Simulation summary

Task: estimate the r2SCAN meta-GGA result for hexagonal Ba₃NaO₉Os₂ (P6₃/mmc).
Answer: sizes of spin moments (with spin-orbit coupling, Os) 0.61 μB and net spin moment (with spin-orbit coupling) 2.98 μB per formula unit